DFT results

crystal  symmetry  method  remark  result
TaHfN  No. 157  PET-OMAD-S (machine-learned potential)  -  cell volume V (Z = 3) 125.6 Å³
Mg3Zn5Ga6  Pmmn  DFT (r2SCAN)  -  cell volume V (28 atoms) 476.3 Å³; volume per atom 17.01 Å³
Ni7Ir  No. 225  DFT (r2SCAN)  -  cell volume V (32 atoms) 356.8 Å³
RhIrTeO6  No. 102  hybrid DFT (HSE06)  -  cell volume V (Z = 2) 195.3 Å³
In5N2P3  Imm2  DFT-PBEsol  -  cell volume V 417.0 Å³; number of formula units Z 2
MgZnSiO4  No. 36  SevenNet-0+D3(BJ) (machine-learned potential)  -  cell volume V (Z = 4) 248.2 Å³
BeSiS  No. 62  DFT (r2SCAN)  -  cell volume V 198.2 Å³; number of formula units Z 4
Y4MgIr  No. 216  DFT (r2SCAN)  -  cell volume V (96 atoms) 2624 Å³; volume per atom 27.33 Å³
SrPtZn2Ge  No. 44  DFT (r2SCAN)  -  cell volume V (Z = 2) 197.3 Å³
VRh4Pt4  I4/mmm  PET-OMat-S (machine-learned potential)  -  cell volume V 262.1 Å³; number of atoms in the cell 18; volume per atom 14.56 Å³
K2CrOF5  No. 63  r2SCAN+U  -  cell volume V 540.0 Å³; number of formula units Z 4
Rb3Mn2Br7  No. 173  DFT (r2SCAN)  -  cell volume V (Z = 2) 880.3 Å³; volume per atom 36.68 Å³
LaCu2  No. 191  DFT-PBEsol  -  cell volume V 59.52 Å³; number of formula units Z 1
Ti4In2CN  No. 164  DFT-PBEsol  -  cell volume V (8 atoms) 114.9 Å³
Mg4SSe2Te  No. 156  DFT-PBEsol  -  cell volume V 214.6 Å³; number of formula units Z 1
FeGe(BO3)2  No. 2  r2SCAN+U  -  cell volume V 89.50 Å³; number of atoms in the cell 10; volume per atom 8.950 Å³
PbRh2S6  No. 162  SevenNet-l3i5 (machine-learned potential)  doubtful: it relaxed to a cell whose proportions differ from the given one's by over 8%  cell volume V 182.1 Å³; number of atoms in the cell 9; volume per atom 20.23 Å³
WS3  P4/nmm  GFN1-xTB (tight binding)  doubtful: it relaxed to a cell whose proportions differ from the given one's by over 8%  cell volume V 214.4 Å³; number of atoms in the cell 8
MgCoCm2O6  No. 14  r2SCAN+U  -  cell volume V 224.4 Å³; number of atoms in the cell 20; volume per atom 11.22 Å³
GaHF2  No. 123  DFT-PBE  -  cell volume V 51.01 Å³; number of formula units Z 1
PTeO4F  No. 9  DFT (r2SCAN)  -  cell volume V (28 atoms) 416.1 Å³
Zr5Ir3S  No. 193  DFT (r2SCAN)  -  cell volume V (18 atoms) 332.1 Å³
Li2Ga2SiGe  No. 115  DFT-PBEsol  doubtful  cell volume V 103.4 Å³; number of formula units Z 1
Pr2NBr2F  No. 72  optB86b-vdW  -  cell volume V (Z = 4) 510.7 Å³